Simulation summary

According to r2SCAN+rVV10, Lu2MgSe4 (Fd-3m) has a cell volume V of 1484 Å³ and a number of atoms in the cell of 56. According to r2SCAN, monoclinic strontium lanthanum nitride (Sr₅LaN₄) (C2/m) has a cell volume V (Z = 2) of 482.4 Å³. According to r2SCAN, orthorhombic potassium zinc beryllium oxide (K₄ZnBeO₄) (I222) has a unit-cell volume (20 atoms) of 305.6 Å³. At the r2SCAN level, AsCNb₂ MAX phase shows a conventional cell volume of 115.0 Å³ and a number of atoms in the cell of 8. According to r2SCAN, tetragonal strontium iridium gallium silicide (SrIr₂GaSi) (I4mm) has a conventional cell volume (10 atoms) of 185.0 Å³. At the r2SCAN level, CaScZn10 (Pmmm) shows a unit cell volume (Z = 1) of 195.5 Å³. At the PBE level, orthorhombic hafnium tantalum carbide (HfTa₂C₃) (Immm) shows a cell volume V (Z = 2) of 139.2 Å³ and a volume per atom of 11.60 Å³. According to r2SCAN, TlZnF3 (P63/mmc) has a unit cell volume of 435.3 Å³, a number of formula units Z of 6 and a volume per atom of 14.51 Å³. At the HSE06 level, c-N₄Zr₃ (I4̄3d) shows a unit cell volume of 306.0 Å³ and a number of atoms in the cell of 28. At the rSCAN level, tetragonal CSi₂ (I4̄m2) shows a volume of the conventional unit cell (Z = 4) of 156.5 Å³. According to SevenNet-l3i5 (machine-learned potential), hexagonal Mg₂Ni has a conventional cell volume (Z = 6) of 308.1 Å³. At the r2SCAN level, half-Heusler GeIrTa shows a unit cell volume of 214.2 Å³, a number of formula units Z of 4 and a volume per atom of 17.85 Å³.